BaIrAuGa₂ (P4/mmm) by r²SCAN → free-carrier plasma frequency 2.83 eV, Fermi velocity v_F (rms) 4.84 ×10⁵ m/s, resistivity–mean free path product (ρλ) 36.9 ×10⁻¹⁶ Ω m², smallest intraband plasma frequency 2.12 eV, ħω_p (max) 3.13 eV, resistivity × MFP along the best axis 32.1 ×10⁻¹⁶ Ω m²
ZrRhPtZn (I4̄m2) by r²SCAN → free-carrier plasma frequency 5.10 eV, Fermi velocity v_F (rms) 7.47 ×10⁵ m/s, resistivity–mean free path product (ρλ) 14.3 ×10⁻¹⁶ Ω m², smallest intraband plasma frequency 2.89 eV, ħω_p (max) 7.83 eV, resistivity × MFP along the best axis 6.07 ×10⁻¹⁶ Ω m²
AgBi₂GeTe₄ (P2/m) by r2SCAN+rVV10 → free-carrier plasma frequency 5.46 eV, Fermi velocity v_F (rms) 8.21 ×10⁵ m/s, resistivity–mean free path product (ρλ) 14.6 ×10⁻¹⁶ Ω m², smallest intraband plasma frequency 5.22 eV, ħω_p (max) 5.77 eV, resistivity × MFP along the best axis 13.6 ×10⁻¹⁶ Ω m²
Sc3InO (Cmcm) by r²SCAN → free-carrier plasma frequency 3.22 eV, Fermi velocity v_F (rms) 3.38 ×10⁵ m/s, resistivity–mean free path product (ρλ) 17.3 ×10⁻¹⁶ Ω m², smallest intraband plasma frequency 1.50 eV, ħω_p (max) 4.79 eV, resistivity × MFP along the best axis 8.57 ×10⁻¹⁶ Ω m²